{"formula": "La2Ru2Ga2C", "sg": "C2/m, #12", "xc": "r2SCAN meta-GGA", "(1/ρ)(dρ/dT) at 300 K [% per K]": 0.37, "volume resistivity at 77 K [μΩ·cm]": 10, "resistivity of a 8 nm nanowire along the most favorable of the three axes at 300 K [μΩ·cm]": 62, "current-weighted MFP at 300 K [nm]": 4.2, "Drude relaxation time at 300 K [fs]": 9.4, "Wiedemann–Franz electronic thermal conductivity at 300 K [W/(m K)]": 13}